1. MgLaCu$_{2}$Ge$_{2}$ (space group P$\bar{3}$m1): PBEsol conventional cell volume 108.0 Å³, number of formula units Z 1
2. MgCu2O3 (space group Pmmn): r²SCAN conventional cell volume (12 atoms) 119.1 Å³
3. LaCuO$_{3}$ (space group R$\bar{3}$c): AM05 conventional cell volume (hexagonal axes) 339.9 Å³, number of atoms in the cell 30
4. PbSrTi2O6 (space group P4/mmm): r²SCAN conventional cell volume 121.1 Å³, number of atoms in the cell 10